First-principles data

r²SCAN shifted to the HSE06 gap predicts that Na₃Ag₃P₂ (R3̄m, no. 166) has a calculated absorption edge offset above E_g of 0.28 eV, a threshold energy for direct absorption of 10 per micrometer of 1.68 eV, a direct contribution to the absorption coefficient at 589 nm of 35 per μm and an ideal solar cell efficiency for a 0.5 μm thick absorber with direct absorption only of 21.4 %.
r²SCAN shifted to the HSE06 gap gives LiBiIn2O6 (R3) a calculated absorption edge offset above E_g of 0.39 eV, a threshold energy for direct absorption of 10 per micrometer of 3.43 eV, a direct contribution to the absorption coefficient at 589 nm of 0.00 per μm and an ideal solar cell efficiency for a 0.5 μm thick absorber with direct absorption only of 7.2 %.
r²SCAN+rVV10 shifted to the HSE06 gap gives BaSn₄Te₅ (Immm, no. 71) a calculated absorption edge offset above E_g of 0.09 eV, a threshold energy for direct absorption of 10 per micrometer of 1.30 eV, a direct contribution to the absorption coefficient at 589 nm of 88 per μm and an ideal solar cell efficiency for a 0.5 μm thick absorber with direct absorption only of 23.6 %.
r²SCAN+rVV10 shifted to the HSE06 gap gives Li₂NpPuBr₈ (P1̄, no. 2) a calculated absorption edge offset above E_g of 0.07 eV, a threshold energy for direct absorption of 10 per micrometer of 2.92 eV, a direct contribution to the absorption coefficient at 589 nm of 0.00 per μm and an ideal solar cell efficiency for a 0.5 μm thick absorber with direct absorption only of 6.6 %.
r²SCAN+rVV10 shifted to the HSE06 gap predicts that Li₄Sc₃NpTe₈ (R3̄m, no. 166) has a calculated absorption edge offset above E_g of 0.22 eV, a threshold energy for direct absorption of 10 per micrometer of 1.76 eV, a direct contribution to the absorption coefficient at 589 nm of 14 per μm and an ideal solar cell efficiency for a 0.5 μm thick absorber with direct absorption only of 25.6 %.
r²SCAN+rVV10 shifted to the HSE06 gap predicts that Ba₂NCl (R3m, no. 160) has a calculated absorption edge offset above E_g of 0.12 eV, a threshold energy for direct absorption of 10 per micrometer of 3.05 eV, a direct contribution to the absorption coefficient at 589 nm of 0.00 per μm and an ideal solar cell efficiency for a 0.5 μm thick absorber with direct absorption only of 13.7 %.
r²SCAN shifted to the HSE06 gap predicts that SrPu2O8 (C2/m) has a calculated absorption edge offset above E_g of 0.00 eV, a threshold energy for direct absorption of 10 per micrometer of 3.00 eV, a direct contribution to the absorption coefficient at 589 nm of 0.00 per μm and an ideal solar cell efficiency for a 0.5 μm thick absorber with direct absorption only of 8.2 %.
r²SCAN shifted to the HSE06 gap predicts that Cs₄CdZnSn₂ (C2/m, no. 12) has a calculated absorption edge offset above E_g of 0.12 eV, a threshold energy for direct absorption of 10 per micrometer of 1.58 eV, a direct contribution to the absorption coefficient at 589 nm of 38 per μm and an ideal solar cell efficiency for a 0.5 μm thick absorber with direct absorption only of 23.8 %.